First-principles data

Si substituting for P (site 2 of 3) in In3Ga4P3As4 [Cm] (1 in 9) was studied in r2SCAN, where its theoretical gap between filled and empty levels equals 0.000 eV. A neutral Na-on-La antisite (site 1 of 2) in NaLa2NbO6 [R3] (30-atom cell) was studied in DD-r2SCANH, where its theoretical gap between filled and empty levels equals 3.470 eV, its net spin moment of the cell equals 2 μB and its largest spin moment on one atom equals 0.633 μB. Within r2SCAN+rVV10, a gallium substitutional on aluminum (Ga_Al) in YMnAlS4 [Imma] (1/4 substitution) (remark: not the ground state) is found to have a theoretical gap between filled and empty levels of 0.000 eV. An oxygen substitutional on nitrogen (O_N) (site 2 of 3) in GaAl5N5P [R3] (1/10 substitution) was studied in evGW0@r2SCAN, where its theoretical gap between filled and empty levels equals 1.641 eV. Within r2SCAN, a cobalt substitutional on ruthenium (Co_Ru) in B20 RuGe (1/16 substitution) (remark: doubtful: the moment doesn't fit the electron count, so bands are partly filled on this k-mesh) is found to have a theoretical gap between filled and empty levels of 0.000 eV. Within r2SCAN, a tin substitutional on gallium (Sn_Ga) (site 8 of 8) in Ga4As3Sb [P1] (1/16 substitution) is found to have a theoretical gap between filled and empty levels of 0.000 eV. Sb substituting for Pb in HPb2PF10 [P-1] (1 in 4) was studied in DD-RSH-CAM, where its theoretical gap between filled and empty levels equals 4.502 eV and its net spin moment of the cell equals 1 μB. A germanium substitutional on antimony (Ge_Sb) (site 1 of 4) in In2Ga5P3Sb4 [R3m] (8.33% Ge doping) was studied in PBEsol, where its theoretical gap between filled and empty levels equals 0.000 eV. Within HSE06+D3(BJ), a silicon substitutional on selenium (Si_Se) in cinnabar-type HgSe [P3_221] (16.7% Si doping) is found to have a theoretical gap between filled and empty levels of 0.000 eV. Within rVV10, Fe substituting for Ni in NiC2N2S2 [C2/m] (1 in 4) is found to have a theoretical gap between filled and empty levels of 0.137 eV. Pt substituting for Ag in Ag2CO3 [P21/m] (1 in 12) was studied in DD-r2SCANH, where its theoretical gap between filled and empty levels equals 1.847 eV, its net spin moment of the cell equals 1 μB and its largest spin moment on one atom equals 0.498 μB. Within HSE06, a titanium substitutional on bismuth (Ti_Bi) in BiInO3 [R3c] (1/8 substitution) is found to have a theoretical gap between filled and empty levels of 2.507 eV, a net spin moment of the cell of 1 μB and a largest spin moment on one atom of 0.803 μB.